Calculated properties

r²SCAN+rVV10 run on Cm₂Cl₃ (space group C2/m, No. 12) finished: hole mass along the b-axis = 3.7 mₑ, hole eff. mass (5° from a) = 3.8 mₑ, hole effective mass at 5° from the normal to the ab plane = 22 mₑ